Calculated properties

Sr2Pb6La4V5S22 (P-1); r²SCAN+rVV10; area-normalized exfoliation energy: 33.8 meV/Å²; exfoliation energy E_exf (dispersion term omitted): 16.2 meV/Å²
arsenopyrite-type FeAsSe; DFT-r2SCAN; formation energy: -0.2 eV/atom
hexagonal Ru3YB2 (P6/mmm); DFT-r2SCAN; formation energy: -0.5 eV/atom
inverse spinel CuFe2O4 (Imma); r²SCAN+U; phonon cutoff frequency: 701 cm^-1; average phonon frequency ⟨ω⟩: 348 cm^-1; Debye characteristic temperature from the first moment of the phonon spectrum: 668 K; width of the largest phonon bandgap: 0 cm^-1; phonon zero-point energy EZP: 64.8 meV/atom; specific heat at constant volume at 298 K: 0.567 J/(g K)
trigonal KAg3CdC6N6 (P312); DFT-r2SCAN; C–N nearest-neighbor distance: 1.16 Å; Ag–C nearest-neighbor distance: 2.04 Å; Cd–N nearest-neighbor distance: 2.33 Å; K–N nearest-neighbor distance: 2.86 Å
AlGaSb2(001) covered by NbPt2; DFT-r2SCAN; interface energy: 0.27 J m⁻²
cubic CsH(100) deposited on rhombohedral SrZrN2(10-14); r²SCAN+rVV10; work per unit area to separate the interface into two free surfaces: 0.40 J m⁻²; shortest interfacial contact distance: 2.39 Å; interface dipole (ID): -1.58 eV
Li2SrIrF8 (P-1); DFT-r2SCAN; Li–F nearest-neighbor distance: 1.83 Å; Ir–F nearest-neighbor distance: 1.91 Å; Sr–F nearest-neighbor distance: 2.48 Å
bcc Ta(110) deposited on monoclinic Nb2O5(001); r²SCAN+rVV10 (remark: this method failed a lab check: work of separation); work per unit area to separate the interface into two free surfaces: 2.62 J m⁻²
rhombohedral Cd4HgSSe4 (R3m), fixed HgZn4SSe4 cell; DFT-PBEsol (remark: without LO-TO splitting); highest phonon wavenumber at q = 0 (without LO–TO splitting): 346 cm^-1
Ba2IrZnS6 (Fm-3m); DFT-PBEsol; bulk modulus B: 75 GPa
monoclinic Cd2ZnBeS2Se2 (Pm); AM05+U; hole effective mass (harmonic mean over directions): 0.382 m0
Cu3Au-type SnNi3, +1% (001) biaxial strain; HSEsol; mean carrier speed at the Fermi energy: 3.082 10⁵ m/s
monoclinic VYCa2O6 (P21/c); DFT-HSE06; calculated minimum vertical gap between the valence and conduction bands: 3.23 eV; calculated band-gap energy (incl. SOC): 3.21 eV
CoAu6Al (P4/mmm); DFT-r2SCAN (remark: not the ground state); theoretical density: 15.99 g cm⁻³; average nearest-neighbor distance: 2.823 Å; cell parameter a: 4.124 Å; cell parameter along the c axis: 7.741 Å; ⟨dNN⟩ (Au site, 12-fold coordination): 2.857 Å
rhombohedral Mo2Zr2C3 (R3m), neutral vacant Zr site (6-fold site), 28 atoms/cell; DFT-r2SCAN; mean outward NN displacement Δr around the defect: 0.011 Å; largest atomic shift in the host crystal: 0.132 Å
monoclinic C2H8NBr (P21/m); r²SCAN + SOC; spin splitting of the valence band: 0.00 meV; spin-splitting parameter α of the valence band: 0.00 eV Å; SOC-induced conduction-band spin splitting: 0.00 meV; linear spin-splitting coefficient of the conduction band: 0.00 eV Å
orthorhombic VInMg2N4 (Pmn21); DFT-r2SCAN; position of the strongest Raman peak: 808 cm^-1; percent of the area under the Raman spectrum due to the strongest band: 19; scattering efficiency of the strongest Raman line: 230 ×10⁻⁹ per cm per sr; Raman scattering efficiency dS/dΩ summed over all modes: 1200 ×10⁻⁹ per cm per sr; orientationally averaged clamped-ion permittivity: 5.81
AgCu5 (R32), on the lattice of RhCu5; DFT-PBEsol; average DOS within approximately ±0.2 eV of the Fermi level: 0.320 states/eV per atom; directionally averaged bare plasma frequency: 8.184 eV; Drude plasma frequency for light polarized in the basal plane: 8.432 eV; free-carrier plasma energy in the c direction: 7.666 eV; ⟨ρλ⟩ (orientational average): 7.489 10⁻¹⁶ Ω m²; ρ0λ within the basal plane: 6.991 10⁻¹⁶ Ω m²
LiCrV(PO4)2F2 (P1); r²SCAN+U; E_above_hull: 5 meV/atom; theoretical density: 3.34 g cm⁻³
Pr3AsO6 (Cmc21), (110) surface; DFT-r2SCAN; γ_surf: 0.8 J m⁻²
Hf2ZnC (R3m); DFT-r2SCAN; reflectivity (450 nm): 34 %; reflectivity (550 nm): 40 %; reflectivity (633 nm): 54 %; reflectivity (650 nm): 53 %
monoclinic PuCuCl6 (C2/m); r²SCAN+rVV10; unsigned on-site spin magnetic moment (Cu, w/ SOC): 0.58 Bohr magnetons; unsigned on-site spin magnetic moment (Pu, w/ SOC): 3.70 Bohr magnetons; net μ_spin (SOC): 2.86 μB per formula unit
rhombohedral SrGeF (R-3m), +4.5% [1-100]/[11-20] shear strain; MGGAC; hole effective mass (harmonic mean over directions): 0.951 m0
DyPdZn (P-62m), interstitial H; DFT-r2SCAN (remark: 4f moments left out); binding energy Eb of one inserted H atom: 0.25 eV; volume occupied by a single inserted H atom: 3.9 Å³; change in total cell magnetisation on addition of one hydrogen atom: 0.00 Bohr magnetons
orthorhombic MnK2S3 (Cmcm); r²SCAN+rVV10; electric field gradient Vzz at K: 1.74 ×10²¹ V/m²; K-site field-gradient asymmetry parameter: 0.71; K quadrupolar coupling magnitude: 2.53 MHz; K NQR frequency ν_NQR (highest line): 1.37 MHz; electric field gradient Vzz at Mn: -1.78 ×10²¹ V/m²
tetragonal lanthanum copper oxysulfide (P4/nmm), vacant S site; r²SCAN with HSE06 band edges (remark: further charges may be stable); zero-phonon transition energy for hole capture by the q = -2 defect: 2.48 eV; lattice relaxation energy for hole capture by the -2 charge state: 0.46 eV; avg. phonon energy (h⁺ capture at q = -2): 22 meV; Huang–Rhys factor (lower bound) for hole capture in the -2 charge state: 20.7; classical barrier for nonradiative hole capture in charge state -2: 2.21 eV; luminescence band maximum for radiative capture of a hole by the defect with charge -2: 2.02 eV
Bi2InSbTe6, (010) film, about 10 Å thick (on the ordered crystal's own axes), with V for the outermost Sb; DFT-r2SCAN; workfunction: 4.3 eV
Bi3Pt/SiO2; DFT-r2SCAN (remark: a learned potential made the glass); effective workfunction Φ_eff: 3.97 eV; work function of the metal surface exposed by separating the interface: 3.99 eV; unrelaxed W_sep: 0.036 J m⁻²
tetragonal Ag4Sc3Y (P4/mmm); DFT-r2SCAN; orbital-resolved DOS at EF for Y 4d (eV⁻¹ per Y atom): 0.80; orbital-resolved DOS at EF for Sc 3d (eV⁻¹ per Sc atom): 0.92; orbital-resolved DOS at EF for Ag 4d (eV⁻¹ per Ag atom): 0.061
tetragonal Rh4NiMn5 (P4/mmm); r²SCAN + SOC; magnetic anisotropy energy (MAE): 0.019 meV per magnetic atom; magnetic hardness parameter: 0.22; total spin magnetisation (μ₀M_spin): 1.85 T
monoclinic Al2La8Ge (C2/m); DFT-r2SCAN; number of electrons in occupied 4s states per Ge atom: 1.3; normalized first moment of the occupied Ge 4s projected density of states about EF: -8.13 eV; number of electrons in occupied 4p states per Ge atom: 2.8; normalized first moment of the occupied Ge 4p projected density of states about EF: -2.10 eV